Computed values

- Cs3Mn2Br8 (R-3m): r2SCAN+U+rVV10 shortest Mn–Br bond length 2.45 angstrom, shortest Cs–Br bond length 3.50 angstrom
- FePd₄Ag (Pmmm): r2SCAN meta-GGA first-neighbor distance r(Pd–Pd) 2.64 angstrom, shortest Fe–Pd bond length 2.71 angstrom, shortest Pd–Ag bond length 2.79 angstrom
- GaTaF₆ (Fm3̄m): r2SCAN meta-GGA shortest Ta–F bond length 1.91 angstrom, shortest Ga–F bond length 2.62 angstrom
- Ag₂SnSe₂S (Cmc2₁): r2SCAN+rVV10 shortest Sn–S bond length 2.49 angstrom, shortest Sn–Se bond length 2.49 angstrom, shortest Ag–S bond length 2.53 angstrom
- Cu₃CoF₈ (P1): r2SCAN+U shortest Cu–F bond length 1.81 angstrom, shortest Co–F bond length 1.95 angstrom
- Cr₃N₂ (I4/mmm): r2SCAN meta-GGA shortest Cr–N bond length 1.96 angstrom
- Ba4Nb2WO12 (R3m): r2SCAN meta-GGA shortest W–O bond length 1.81 angstrom, shortest Nb–O bond length 1.85 angstrom, shortest Ba–O bond length 2.73 angstrom
- Sn4SBr6 (C2/m): r2SCAN+rVV10 shortest Sn–S bond length 2.63 angstrom, shortest Sn–Br bond length 2.81 angstrom
- Cr₂N (P3̄1m): r2SCAN meta-GGA shortest Cr–N bond length 1.97 angstrom
- Zn₂Ga₄Al₃ (P3m1): r2SCAN meta-GGA shortest Zn–Ga bond length 2.56 angstrom, shortest Zn–Al bond length 2.75 angstrom, shortest Ga–Al bond length 2.84 angstrom, first-neighbor distance r(Ga–Ga) 2.86 angstrom
- IrAsSe (P2₁3): r2SCAN meta-GGA shortest As–Se bond length 2.44 angstrom, shortest Ir–As bond length 2.46 angstrom
- NiCu (C2/m): r2SCAN meta-GGA first-neighbor distance r(Cu–Cu) 2.44 angstrom, first-neighbor distance r(Ni–Ni) 2.44 angstrom
- NbO₂ (C2): r2SCAN meta-GGA shortest Nb–O bond length 1.81 angstrom
- Pt₂CdSi (Pmmn): r2SCAN meta-GGA shortest Pt–Si bond length 2.40 angstrom, shortest Pt–Cd bond length 2.85 angstrom
- BaSrMgTaO₆ (F4̄3m): r2SCAN meta-GGA shortest Ta–O bond length 1.98 angstrom, shortest Mg–O bond length 2.07 angstrom, shortest Ba–O bond length 2.87 angstrom, shortest Sr–O bond length 2.87 angstrom
- Ni2VGa (I4/mmm): r2SCAN meta-GGA shortest Ni–Ga bond length 2.50 angstrom, shortest Ni–V bond length 2.50 angstrom
- ScHfRuRh (P4mm): r2SCAN meta-GGA shortest Hf–Ru bond length 2.76 angstrom, shortest Hf–Rh bond length 2.80 angstrom, shortest Sc–Ru bond length 2.80 angstrom
- Sc₃Cu₂Cd (P4/mmm): r2SCAN meta-GGA shortest Sc–Cu bond length 2.79 angstrom, shortest Sc–Cd bond length 3.07 angstrom
- La₂AuO₄ (Cmce): r2SCAN meta-GGA shortest Au–O bond length 2.12 angstrom, shortest La–O bond length 2.38 angstrom
- RbTl2Br4 (P2/m): r2SCAN+rVV10 shortest Tl–Br bond length 2.99 angstrom, shortest Rb–Br bond length 3.39 angstrom
- Eu2H5 (I41/amd): r2SCAN meta-GGA shortest Eu–H bond length 2.36 angstrom, first-neighbor distance r(H–H) 2.47 angstrom
- Cs₂Zn₂S₃ (C2/m): r2SCAN+rVV10 shortest Zn–S bond length 2.27 angstrom, shortest Cs–S bond length 3.31 angstrom
- C₁₇H₁₂FNO (P1̄): r2SCAN+rVV10 shortest H–N bond length 1.02 angstrom, shortest C–H bond length 1.08 angstrom, shortest C–O bond length 1.23 angstrom, shortest C–F bond length 1.36 angstrom, first-neighbor distance r(C–C) 1.37 angstrom
- RbCaAsO₄ (Cmcm): r2SCAN meta-GGA shortest As–O bond length 1.68 angstrom, shortest Ca–O bond length 2.28 angstrom, shortest Rb–O bond length 2.71 angstrom
- Tl₃La₂CeSe₆ (C2/m): r2SCAN+rVV10 shortest Ce–Se bond length 2.98 angstrom, shortest La–Se bond length 3.01 angstrom, shortest Tl–Se bond length 3.32 angstrom
- Mg4PdPt2 (R-3m): r2SCAN meta-GGA shortest Mg–Pt bond length 2.66 angstrom, shortest Mg–Pd bond length 2.75 angstrom
- SrLa₂SnN₄ (Cmcm): r2SCAN meta-GGA shortest Sn–N bond length 2.05 angstrom, shortest La–N bond length 2.41 angstrom, shortest Sr–N bond length 2.83 angstrom
- MgIn₂(BO₃)₂ (P1̄): r2SCAN meta-GGA shortest B–O bond length 1.36 angstrom, shortest Mg–O bond length 2.09 angstrom, shortest In–O bond length 2.20 angstrom
- Zr₄TiAl₃ (Pmma): r2SCAN meta-GGA shortest Zr–Al bond length 2.93 angstrom, shortest Zr–Ti bond length 2.99 angstrom
- Y₂Al₃Si (Pmm2): r2SCAN meta-GGA shortest Al–Si bond length 2.43 angstrom, first-neighbor distance r(Al–Al) 2.48 angstrom, shortest Y–Al bond length 3.11 angstrom, shortest Y–Si bond length 3.13 angstrom
- Sr4SbAsN (Cmcm): r2SCAN+rVV10 shortest Sr–N bond length 2.49 angstrom, shortest Sr–As bond length 3.23 angstrom, shortest Sr–Sb bond length 3.27 angstrom
- AcCoNbO6 (C2): r2SCAN+U shortest Co–O bond length 1.86 angstrom, shortest Nb–O bond length 1.97 angstrom, shortest Ac–O bond length 2.53 angstrom